Computed values

When vanadium ruthenium silicide (V2Ru5Si) [Pbam] is calculated with r2SCAN, the V 3d PDOS at EF (states/eV/V atom) is 0.45, the Ru 4d PDOS at EF (states/eV/Ru atom) is 0.56 and the Si 3p PDOS at EF (states/eV/Si atom) is 0.074.
We ran r2SCAN with spin–orbit coupling on electrons in the conduction band of yttrium indium oxide (Y3InO6) [Cmc2_1] and found that its (PF/τ)_max (300 K) is 2.9 ×10¹⁰ W/(m K² s), its (PF/τ)_max (600 K) is 7.7 ×10¹⁰ W/(m K² s) and its (PF/τ)_max (900 K) is 13 ×10¹⁰ W/(m K² s).
When rubidium neptunium fluoride (RbNp2F11) [Ibam] is calculated with r2SCAN+U, the formation energy from the elements is -3.47 eV atom⁻¹.
We ran r2SCAN on ZrTaAg intermetallic [P4/nmm] and found that its reflectivity at 450 nm is 56 %, its reflectivity at 550 nm is 59 %, its reflectivity at 633 nm is 53 % and its reflectivity at 650 nm is 53 %.
We ran DD-RSH-CAM on a vacant Ta site in double perovskite Ba2InTaO6 (remark: further charges may be stable) and found that its (3+/2+) triple donor level above the valence band is 1.88 eV, its (3+/2+) triple donor level below the conduction band is 5.27 eV, its (2+/-) transition level above the valence band is 2.46 eV, its (2+/-) transition level below the conduction band is 4.70 eV, its (-/5-) transition level above the valence band is 2.92 eV and its (-/5-) transition level below the conduction band is 4.23 eV.
When HfZr2N4 [Cmc21] (no spin) is calculated with r2SCAN+rVV10, the crystallographic density Dx is 8.19 g/cm^3 and the E_coh per atom is 7.25 eV atom⁻¹.
We ran HSE06 with spin–orbit coupling on electrons in the conduction band of RuSbP [Pmn2_1] and found that its Seebeck coefficient at 600 K and a carrier concentration of 1e+18 cm⁻³ is -537 μV K⁻¹, its Seebeck coefficient at 600 K and a carrier concentration of 1e+19 cm⁻³ is -401 μV K⁻¹, its Seebeck coefficient at 600 K and a carrier concentration of 1e+20 cm⁻³ is -217 μV K⁻¹ and its Seebeck coefficient at 600 K and a carrier concentration of 1e+21 cm⁻³ is -78 μV K⁻¹.
When hole carriers in KLaSi(CN2)4 [P2_12_12] is calculated with HSE06 with spin–orbit coupling, the Seebeck coefficient at room temperature and a carrier concentration of 1e+18 cm⁻³ is 675 μV K⁻¹, the Seebeck coefficient at room temperature and a carrier concentration of 1e+19 cm⁻³ is 477 μV K⁻¹, the Seebeck coefficient at room temperature and a carrier concentration of 1e+20 cm⁻³ is 282 μV K⁻¹ and the Seebeck coefficient at room temperature and a carrier concentration of 1e+21 cm⁻³ is 107 μV K⁻¹.
When BaNiSn2 intermetallic [R-3m] is calculated with MACE-MPA-0 (machine-learned potential), the softest optical mode frequency at q = 0 (negative if unstable) is 72.82 cm-1.
We ran HSE06 with spin–orbit coupling on AlAs0.875P0.125/Al0.0625Ga0.9375As, (001) orientation, at the in-plane lattice constant of GaAs and found that its band offset CBM(Al0.0625Ga0.9375As) − CBM(AlAs0.875P0.125) is 0.000 eV, its band offset VBM(AlAs0.875P0.125) − VBM(Al0.0625Ga0.9375As) is -0.600 eV, its calculated Eg(AlAs0.875P0.125) is 1.974 eV and its calculated Eg(Al0.0625Ga0.9375As) is 1.373 eV.
We ran r2SCAN on ordered Mg0.75Zn0.25O [P4/mmm] and found that its rms atomic displacement of magnesium per Cartesian direction at 298 K is 0.065 Å, its rms atomic displacement of zinc per Cartesian direction at 298 K is 0.067 Å and its rms atomic displacement of oxygen per Cartesian direction at 298 K is 0.065 Å.
When thallium neptunium niobium oxide (TlNpNbO6) [P-31c] is calculated with r2SCAN+U, the formation energy from the elements is -2.56 eV atom⁻¹.
We ran r2SCAN on ScPdSn4 intermetallic [I4/mcm] and found that its DOS(EF) (with SOC) is 0.40 per eV per atom.
We ran r2SCAN on Pd2AsSe [P2_1/c] and found that its D(EF) is 0.46 per eV per atom.
We ran HSE06 on calcium indium phosphide (Ca3In2P4) [Pnnm] and found that its optical permittivity ε_opt is 8.47, its refractive index is 2.91, its Δn is 0.079, its normal-incidence reflectance below the band gap is 0.239 and its αe is 36.8 Å³ per formula unit.
We ran r2SCAN on MgZr2Pt4Zn [R-3m] (R-3m order with 50% unlike pairs) and found that its formation energy from the elements is -0.93 eV atom⁻¹.
When HgGeS [P3m1] is calculated with HSE06 with spin–orbit coupling, the intrinsic S at 600 K is -259 μV K⁻¹ and the intrinsic S at 900 K is -176 μV K⁻¹.
When magnesium cadmium zinc oxide (MgCdZnO3) [P2_1/m] is calculated with r2SCAN, the effective mass of electrons is 0.24 m_e.
When calcium copper vanadium telluride (CaCuVTe3) [P2_1/m] is calculated with r2SCAN+rVV10, the μ_0M_s is 0.16 T and the degree of spin polarisation at the Fermi energy is 80 %.
When AgSrCO3F [P-6m2] is calculated with SevenNet-l3i5 (machine-learned potential), the softest optical mode frequency at q = 0 (negative if unstable) is -105.4 cm-1.
When the (001) surface of Ba2HgO4 [I4/mmm] is calculated with r2SCAN, the surface energy per unit area is 0.56 J m-2.
We ran r2SCAN on the (001) surface of BaPtSi3 [I4mm] and found that its surface energy per unit area is 0.96 J m-2.
We ran r2SCAN on VMnIr6 intermetallic [P4/mmm] and found that its V 3d PDOS at EF (states/eV/V atom) is 0.56, its Mn 3d PDOS at EF (states/eV/Mn atom) is 0.60 and its Ir 5d PDOS at EF (states/eV/Ir atom) is 0.71.
We ran HSE06 on Ti incorporated on the Si site in sodium-silicon-oxygen glass (22.2 at.% Na, 22.2 at.% Si and 55.6 at.% O) (remark: this method failed its lab check; a learned potential made the glass; HSE06 spreads holes too much in silica; the carrier often lies away from the defect) and found that its standard deviation of the thermodynamic transition level ε(+1/0) with respect to the VBM, over sites is 0.23 eV.